Computed values

| crystal | symmetry | method | result |
|---|---|---|---|
| Ce2Np2S7 | #44 | r²SCAN | volume of the conventional unit cell 494.8 Å³; number of atoms in the cell 22 |
| Pt3Ag5 | #65 | r²SCAN | volume of the conventional unit cell 262.2 Å³; number of atoms in the cell 16; volume per atom 16.39 Å³ |
| α-UB2C | - | PET-OMat-S (machine-learned potential) | volume of the conventional unit cell 85.91 Å³; number of formula units Z 2 |
| Zr4GeSb7 | #6 | PET-MAD-S 1.6 (machine-learned potential) | volume of the conventional unit cell (Z = 1) 282.8 Å³ |
| RbLuSe2 | #166 | LDA | volume of the conventional unit cell (hexagonal axes) 327.2 Å³; number of formula units Z 3 |
| InGaAlN3 | #8 | PET-OMat-S (machine-learned potential) | volume of the conventional unit cell 305.3 Å³; number of formula units Z 4 |
| Ra4SO3 | #12 | PET-MAD-S 1.6+D3(BJ) (machine-learned potential) | volume of the conventional unit cell (16 atoms) 437.5 Å³ |
| Hf3GeO8 | I-42m | r2SCAN+rVV10 | volume of the conventional unit cell 257.3 Å³; number of atoms in the cell 24 |